Computed values

TiV2P (space group Cmcm) was studied in DFT-r2SCAN, where its plasma frequency equals 3.48 eV, its rms Fermi velocity ⟨v_F²⟩^(1/2) equals 3.53 ×10⁵ m/s, its product of electrical resistivity ρ and carrier mean free path λ equals 14.9 ×10⁻¹⁶ Ω m², its plasma frequency along the direction where it is lowest equals 3.24 eV, its largest principal value of ω_p equals 3.86 eV and its resistivity scaling figure of merit ρλ for the best axis equals 13.4 ×10⁻¹⁶ Ω m².
DyPdZn (space group P-62m) was studied in DFT-r2SCAN, where its plasma frequency equals 3.80 eV, its rms Fermi velocity ⟨v_F²⟩^(1/2) equals 3.87 ×10⁵ m/s, its product of electrical resistivity ρ and carrier mean free path λ equals 14.7 ×10⁻¹⁶ Ω m², its plasma frequency along the direction where it is lowest equals 3.22 eV, its largest principal value of ω_p equals 4.77 eV and its resistivity scaling figure of merit ρλ for the best axis equals 9.46 ×10⁻¹⁶ Ω m².
Within DFT-r2SCAN, Ta8Mo (space group I4/mmm) is found to have a plasma frequency of 6.58 eV, an rms Fermi velocity ⟨v_F²⟩^(1/2) of 5.24 ×10⁵ m/s, a product of electrical resistivity ρ and carrier mean free path λ of 6.35 ×10⁻¹⁶ Ω m², a plasma frequency along the direction where it is lowest of 5.89 eV, a largest principal value of ω_p of 7.78 eV and a resistivity scaling figure of merit ρλ for the best axis of 4.34 ×10⁻¹⁶ Ω m².
YMgGa3 (space group Cmcm) was studied in DFT-r2SCAN, where its plasma frequency equals 4.35 eV, its rms Fermi velocity ⟨v_F²⟩^(1/2) equals 6.35 ×10⁵ m/s, its product of electrical resistivity ρ and carrier mean free path λ equals 17.8 ×10⁻¹⁶ Ω m², its plasma frequency along the direction where it is lowest equals 3.17 eV, its largest principal value of ω_p equals 4.84 eV and its resistivity scaling figure of merit ρλ for the best axis equals 14.9 ×10⁻¹⁶ Ω m².
Within DFT-r2SCAN, Sc8MgC4 (space group C2/m) is found to have a plasma frequency of 1.71 eV, an rms Fermi velocity ⟨v_F²⟩^(1/2) of 1.83 ×10⁵ m/s, a product of electrical resistivity ρ and carrier mean free path λ of 34.5 ×10⁻¹⁶ Ω m², a plasma frequency along the direction where it is lowest of 1.13 eV, a largest principal value of ω_p of 2.45 eV and a resistivity scaling figure of merit ρλ for the best axis of 18.2 ×10⁻¹⁶ Ω m².
La2TiRh4As3 (space group P-4m2) was studied in DFT-r2SCAN, where its plasma frequency equals 1.87 eV, its rms Fermi velocity ⟨v_F²⟩^(1/2) equals 1.94 ×10⁵ m/s, its product of electrical resistivity ρ and carrier mean free path λ equals 31.8 ×10⁻¹⁶ Ω m², its plasma frequency along the direction where it is lowest equals 1.82 eV, its largest principal value of ω_p equals 1.89 eV and its resistivity scaling figure of merit ρλ for the best axis equals 30.5 ×10⁻¹⁶ Ω m².
Within DFT-r2SCAN, Mn2FeGeN (space group P4/mmm) is found to have a plasma frequency of 3.76 eV, an rms Fermi velocity ⟨v_F²⟩^(1/2) of 4.46 ×10⁵ m/s, a product of electrical resistivity ρ and carrier mean free path λ of 16.7 ×10⁻¹⁶ Ω m², a plasma frequency along the direction where it is lowest of 3.72 eV, a largest principal value of ω_p of 3.78 eV and a resistivity scaling figure of merit ρλ for the best axis of 16.5 ×10⁻¹⁶ Ω m².
Within DFT-r2SCAN, LaYIn4 (space group F-43m) is found to have a plasma frequency of 3.34 eV, an rms Fermi velocity ⟨v_F²⟩^(1/2) of 4.99 ×10⁵ m/s and a product of electrical resistivity ρ and carrier mean free path λ of 24.5 ×10⁻¹⁶ Ω m².
Hf6TaSn (space group Pm-3) was studied in DFT-r2SCAN, where its plasma frequency equals 3.25 eV, its rms Fermi velocity ⟨v_F²⟩^(1/2) equals 2.78 ×10⁵ m/s and its product of electrical resistivity ρ and carrier mean free path λ equals 13.9 ×10⁻¹⁶ Ω m².
Y3Mg3Pd2Cu (space group P-62m) was studied in DFT-r2SCAN, where its plasma frequency equals 3.68 eV, its rms Fermi velocity ⟨v_F²⟩^(1/2) equals 3.83 ×10⁵ m/s, its product of electrical resistivity ρ and carrier mean free path λ equals 15.5 ×10⁻¹⁶ Ω m², its plasma frequency along the direction where it is lowest equals 2.90 eV, its largest principal value of ω_p equals 4.88 eV and its resistivity scaling figure of merit ρλ for the best axis equals 8.77 ×10⁻¹⁶ Ω m².
SrAg2 (space group Imma) was studied in DFT-r2SCAN, where its plasma frequency equals 4.51 eV, its rms Fermi velocity ⟨v_F²⟩^(1/2) equals 7.63 ×10⁵ m/s, its product of electrical resistivity ρ and carrier mean free path λ equals 19.0 ×10⁻¹⁶ Ω m², its plasma frequency along the direction where it is lowest equals 4.07 eV, its largest principal value of ω_p equals 4.95 eV and its resistivity scaling figure of merit ρλ for the best axis equals 16.1 ×10⁻¹⁶ Ω m².
Within DFT-r2SCAN, Pd8Ge2Si (space group C2/m) is found to have a plasma frequency of 4.72 eV, an rms Fermi velocity ⟨v_F²⟩^(1/2) of 6.17 ×10⁵ m/s, a product of electrical resistivity ρ and carrier mean free path λ of 14.2 ×10⁻¹⁶ Ω m², a plasma frequency along the direction where it is lowest of 3.70 eV, a largest principal value of ω_p of 5.63 eV and a resistivity scaling figure of merit ρλ for the best axis of 10.7 ×10⁻¹⁶ Ω m².
Rh2BiSb (space group P-6m2) was studied in DFT-r2SCAN, where its plasma frequency equals 6.22 eV, its rms Fermi velocity ⟨v_F²⟩^(1/2) equals 7.61 ×10⁵ m/s, its product of electrical resistivity ρ and carrier mean free path λ equals 10.1 ×10⁻¹⁶ Ω m², its plasma frequency along the direction where it is lowest equals 5.38 eV, its largest principal value of ω_p equals 6.61 eV and its resistivity scaling figure of merit ρλ for the best axis equals 8.85 ×10⁻¹⁶ Ω m².
Y3SbTe2 (space group P-3m1) was studied in r²SCAN+rVV10, where its plasma frequency equals 4.86 eV, its rms Fermi velocity ⟨v_F²⟩^(1/2) equals 7.46 ×10⁵ m/s, its product of electrical resistivity ρ and carrier mean free path λ equals 16.3 ×10⁻¹⁶ Ω m², its plasma frequency along the direction where it is lowest equals 4.78 eV, its largest principal value of ω_p equals 4.90 eV and its resistivity scaling figure of merit ρλ for the best axis equals 16.1 ×10⁻¹⁶ Ω m².
Within DFT-r2SCAN, HfNiPtCu (space group I-4m2) is found to have a plasma frequency of 4.68 eV, an rms Fermi velocity ⟨v_F²⟩^(1/2) of 5.80 ×10⁵ m/s, a product of electrical resistivity ρ and carrier mean free path λ of 13.8 ×10⁻¹⁶ Ω m², a plasma frequency along the direction where it is lowest of 4.21 eV, a largest principal value of ω_p of 5.49 eV and a resistivity scaling figure of merit ρλ for the best axis of 9.81 ×10⁻¹⁶ Ω m².
Within DFT-r2SCAN, Ba2Cu6As3 (space group P-62m) is found to have a plasma frequency of 2.18 eV, an rms Fermi velocity ⟨v_F²⟩^(1/2) of 5.10 ×10⁵ m/s, a product of electrical resistivity ρ and carrier mean free path λ of 57.2 ×10⁻¹⁶ Ω m², a plasma frequency along the direction where it is lowest of 1.03 eV, a largest principal value of ω_p of 3.48 eV and a resistivity scaling figure of merit ρλ for the best axis of 23.5 ×10⁻¹⁶ Ω m².
CaAuIn4 (space group Cmcm) was studied in DFT-r2SCAN, where its plasma frequency equals 4.52 eV, its rms Fermi velocity ⟨v_F²⟩^(1/2) equals 8.50 ×10⁵ m/s, its product of electrical resistivity ρ and carrier mean free path λ equals 22.3 ×10⁻¹⁶ Ω m², its plasma frequency along the direction where it is lowest equals 4.18 eV, its largest principal value of ω_p equals 5.08 eV and its resistivity scaling figure of merit ρλ for the best axis equals 18.8 ×10⁻¹⁶ Ω m².
Na3NiMn3S8 (space group R-3m) was studied in DFT-r2SCAN, where its plasma frequency equals 1.92 eV, its rms Fermi velocity ⟨v_F²⟩^(1/2) equals 2.64 ×10⁵ m/s, its product of electrical resistivity ρ and carrier mean free path λ equals 39.3 ×10⁻¹⁶ Ω m², its plasma frequency along the direction where it is lowest equals 0.92 eV, its largest principal value of ω_p equals 2.26 eV and its resistivity scaling figure of merit ρλ for the best axis equals 29.4 ×10⁻¹⁶ Ω m².
Within DFT-r2SCAN, Ba2MgGa4Al3 (space group P-4m2) is found to have a plasma frequency of 3.69 eV, an rms Fermi velocity ⟨v_F²⟩^(1/2) of 6.47 ×10⁵ m/s, a product of electrical resistivity ρ and carrier mean free path λ of 25.3 ×10⁻¹⁶ Ω m², a plasma frequency along the direction where it is lowest of 2.23 eV, a largest principal value of ω_p of 4.23 eV and a resistivity scaling figure of merit ρλ for the best axis of 20.2 ×10⁻¹⁶ Ω m².
Within DFT-r2SCAN, AgAuZn (space group P6_3/mmc) is found to have a plasma frequency of 8.59 eV, an rms Fermi velocity ⟨v_F²⟩^(1/2) of 13.2 ×10⁵ m/s, a product of electrical resistivity ρ and carrier mean free path λ of 9.04 ×10⁻¹⁶ Ω m², a plasma frequency along the direction where it is lowest of 8.06 eV, a largest principal value of ω_p of 8.84 eV and a resistivity scaling figure of merit ρλ for the best axis of 8.66 ×10⁻¹⁶ Ω m².
V3GeC2 (space group P6_3/mmc) was studied in DFT-r2SCAN, where its plasma frequency equals 3.63 eV, its rms Fermi velocity ⟨v_F²⟩^(1/2) equals 2.76 ×10⁵ m/s, its product of electrical resistivity ρ and carrier mean free path λ equals 11.5 ×10⁻¹⁶ Ω m², its plasma frequency along the direction where it is lowest equals 2.83 eV, its largest principal value of ω_p equals 3.97 eV and its resistivity scaling figure of merit ρλ for the best axis equals 10.1 ×10⁻¹⁶ Ω m².
ScCo6Ge4 (space group P-6m2) was studied in DFT-r2SCAN, where its plasma frequency equals 1.98 eV, its rms Fermi velocity ⟨v_F²⟩^(1/2) equals 1.84 ×10⁵ m/s, its product of electrical resistivity ρ and carrier mean free path λ equals 25.8 ×10⁻¹⁶ Ω m², its plasma frequency along the direction where it is lowest equals 1.39 eV, its largest principal value of ω_p equals 2.80 eV and its resistivity scaling figure of merit ρλ for the best axis equals 14.2 ×10⁻¹⁶ Ω m².
Within DFT-r2SCAN, Ti2VSn (space group Ama2) is found to have a plasma frequency of 2.29 eV, an rms Fermi velocity ⟨v_F²⟩^(1/2) of 2.18 ×10⁵ m/s, a product of electrical resistivity ρ and carrier mean free path λ of 22.6 ×10⁻¹⁶ Ω m², a plasma frequency along the direction where it is lowest of 1.42 eV, a largest principal value of ω_p of 3.26 eV and a resistivity scaling figure of merit ρλ for the best axis of 13.1 ×10⁻¹⁶ Ω m².
Ba5Ni2 (space group C2/c) was studied in DFT-r2SCAN, where its plasma frequency equals 1.38 eV, its rms Fermi velocity ⟨v_F²⟩^(1/2) equals 1.95 ×10⁵ m/s, its product of electrical resistivity ρ and carrier mean free path λ equals 56.0 ×10⁻¹⁶ Ω m², its plasma frequency along the direction where it is lowest equals 1.21 eV, its largest principal value of ω_p equals 1.46 eV and its resistivity scaling figure of merit ρλ for the best axis equals 50.4 ×10⁻¹⁶ Ω m².
TiZn5 (space group Immm) was studied in DFT-r2SCAN, where its plasma frequency equals 3.72 eV, its rms Fermi velocity ⟨v_F²⟩^(1/2) equals 4.14 ×10⁵ m/s, its product of electrical resistivity ρ and carrier mean free path λ equals 17.2 ×10⁻¹⁶ Ω m², its plasma frequency along the direction where it is lowest equals 3.35 eV, its largest principal value of ω_p equals 3.98 eV and its resistivity scaling figure of merit ρλ for the best axis equals 15.0 ×10⁻¹⁶ Ω m².
Ba7Al4Sn9 (space group Fmm2) was studied in DFT-r2SCAN, where its plasma frequency equals 1.48 eV, its rms Fermi velocity ⟨v_F²⟩^(1/2) equals 2.68 ×10⁵ m/s, its product of electrical resistivity ρ and carrier mean free path λ equals 67.8 ×10⁻¹⁶ Ω m², its plasma frequency along the direction where it is lowest equals 0.98 eV, its largest principal value of ω_p equals 2.02 eV and its resistivity scaling figure of merit ρλ for the best axis equals 42.5 ×10⁻¹⁶ Ω m².
Within DFT-r2SCAN, Ta14AuS2 (space group R-3) is found to have a plasma frequency of 2.03 eV, an rms Fermi velocity ⟨v_F²⟩^(1/2) of 1.97 ×10⁵ m/s, a product of electrical resistivity ρ and carrier mean free path λ of 25.5 ×10⁻¹⁶ Ω m², a plasma frequency along the direction where it is lowest of 1.93 eV, a largest principal value of ω_p of 2.08 eV and a resistivity scaling figure of merit ρλ for the best axis of 24.7 ×10⁻¹⁶ Ω m².
IrPd2Al2 (space group Cmmm) was studied in DFT-r2SCAN, where its plasma frequency equals 5.41 eV, its rms Fermi velocity ⟨v_F²⟩^(1/2) equals 9.91 ×10⁵ m/s, its product of electrical resistivity ρ and carrier mean free path λ equals 17.6 ×10⁻¹⁶ Ω m², its plasma frequency along the direction where it is lowest equals 5.12 eV, its largest principal value of ω_p equals 5.69 eV and its resistivity scaling figure of merit ρλ for the best axis equals 15.3 ×10⁻¹⁶ Ω m².
Within DFT-r2SCAN, Sr2Nb5O9 (space group P4/mmm) is found to have a plasma frequency of 3.09 eV, an rms Fermi velocity ⟨v_F²⟩^(1/2) of 5.72 ×10⁵ m/s, a product of electrical resistivity ρ and carrier mean free path λ of 29.9 ×10⁻¹⁶ Ω m², a plasma frequency along the direction where it is lowest of 1.33 eV, a largest principal value of ω_p of 3.66 eV and a resistivity scaling figure of merit ρλ for the best axis of 21.4 ×10⁻¹⁶ Ω m².
Within DFT-r2SCAN, Sc4Zn2In5 (space group P2/m) is found to have a plasma frequency of 3.78 eV, an rms Fermi velocity ⟨v_F²⟩^(1/2) of 4.38 ×10⁵ m/s, a product of electrical resistivity ρ and carrier mean free path λ of 16.1 ×10⁻¹⁶ Ω m², a plasma frequency along the direction where it is lowest of 2.99 eV, a largest principal value of ω_p of 4.67 eV and a resistivity scaling figure of merit ρλ for the best axis of 11.5 ×10⁻¹⁶ Ω m².
Y4MgGa3 (space group P4/mmm) was studied in DFT-r2SCAN, where its plasma frequency equals 3.46 eV, its rms Fermi velocity ⟨v_F²⟩^(1/2) equals 4.38 ×10⁵ m/s, its product of electrical resistivity ρ and carrier mean free path λ equals 20.3 ×10⁻¹⁶ Ω m², its plasma frequency along the direction where it is lowest equals 3.44 eV, its largest principal value of ω_p equals 3.51 eV and its resistivity scaling figure of merit ρλ for the best axis equals 19.7 ×10⁻¹⁶ Ω m².
CeAuSiH (space group P-3m1) was studied in DFT-r2SCAN, where its plasma frequency equals 2.19 eV, its rms Fermi velocity ⟨v_F²⟩^(1/2) equals 3.32 ×10⁵ m/s, its product of electrical resistivity ρ and carrier mean free path λ equals 36.6 ×10⁻¹⁶ Ω m², its plasma frequency along the direction where it is lowest equals 2.12 eV, its largest principal value of ω_p equals 2.33 eV and its resistivity scaling figure of merit ρλ for the best axis equals 29.7 ×10⁻¹⁶ Ω m².